First-principles data

According to r²SCAN, the Y3C2 (40-1) surface (C2/m, #12) has a work function Φ of 2.94 eV.
According to r2SCAN+rVV10, the LaCuSb2 (001) surface (P4/nmm, #129) (outermost layer La, subsurface Sb) has a work function Φ of 2.20 eV.
According to r²SCAN, the ZrVAl (011) surface (Imma, #74) (outermost layer a half-occupied layer of Zr, subsurface Al) has a work function Φ of 4.13 eV.
At the HSE level, the Ti2Ge (10-10) surface (P-62m, #189) (thickness t = 11.9 Å) shows a work function Φ of 3.87 eV.
At the optB88-vdW level, the MgZrPd2 (110) surface (P4/mmm, #123) (thickness t = 4.5 Å) shows a work function Φ of 3.92 eV.
At the r²SCAN level, the L21 Ni2MnGe (110) surface shows a work function Φ of 4.55 eV.
According to r²SCAN, the Pt2Ge5 (20-1) surface (C2/c, #15) has a work function Φ of 4.53 eV.
At the r²SCAN level, the MoGaAl (151) surface (Cmcm, #63) shows a work function Φ of 4.26 eV.